DFT results

1. Ba-Cu-Ga compound BaCu2Ga [R-3m, No. 166]: DFT (PBEsol) resistivity at 300 K of a square wire 8 nm wide 24.7 μΩ cm
2. NaInSe2 [R-3m], -3.6% biaxial strain in the (0001) plane: HSE06@PBE theoretical smallest direct gap 2.063 eV
3. BaCu5Sb3 [Cmcm]: r2SCAN meta-GGA net moment 0.00 μB/atom
4. KLuS2 [R-3m]: r2SCAN meta-GGA density 4.68 g/cm³, cohesive energy 4.91 eV/atom
5. SnPt3S2Se6 [P2/m, No. 10], nanosheet, thickness 1 layer: PBE+D3(BJ) energy of formation -0.27 eV/atom
6. WS2 (tungsten disulphide) [P63/mmc, No. 194], nanosheet, thickness 1 layer: SevenNet-0+D3(BJ) (machine-learned potential) cleavage energy 0.52 J/m2
7. KCuMnO4 (potassium copper manganese oxide) [P21/m, No. 11]: r2SCAN+U theoretical least direct gap 1.79 eV
8. Sn7Si (tin silicide) [P3m1, No. 156]: r2SCAN meta-GGA lattice constant a 4.540 Å, lattice constant c 14.90 Å
9. CsCl-type CaCd: DFT (PBEsol) rise of the phonon-limited resistivity with temperature at 300 K 0.34 % per K, product of density and phonon-limited resistivity at 300 K 50.4 μΩ cm g/cm³
10. Ti-Cu-Ga compound TiCu2Ga [Fm-3m, No. 225]: DFT (PBEsol) density of states within about 0.2 eV of the Fermi level 0.409 states/eV per atom, mean Fermi velocity 5.088 10⁵ m/s, shear modulus (Hill average) 50.82 GPa, Young's modulus (Hill average) 137.1 GPa, elastic constant C11 174.5 GPa, elastic constant C12 139.9 GPa
11. KCaFe4As4 (potassium calcium iron arsenide) [P4/mmm, No. 123]: r2SCAN+rVV10 density 5.10 g/cm³, energy above competing phases 4 meV/atom, cohesive energy 3.97 eV/atom, states at Fermi level 0.56 per eV per atom
12. GaAsO4 [I-4]: r2SCAN, for one domain at 0 K size of the longitudinal piezoelectric coefficient d along c 0.0 pC/N